Calculated properties

r²SCAN+rVV10 run on B0.625Al0.375N (space group P63/mmc), random substitutional alloy (remark: The cell didn't keep the structure that is given, since its atoms lie 0.38 Å (rms) from their sites, so its values are those of a distorted form) finished: avg. interatomic distance for bonded B–N pairs = 1.48 Å, avg. interatomic distance for bonded Al–N pairs = 1.81 Å
r²SCAN run on GdBiSn2O7 (space group Fd-3m), random substitutional alloy (remark: The cell didn't keep the structure that is given, since the atoms of one kind of site moved 0.21 Å together, so its values are those of a distorted form) finished: avg. interatomic distance for bonded Gd–O pairs = 2.48 Å, avg. interatomic distance for bonded Bi–O pairs = 2.55 Å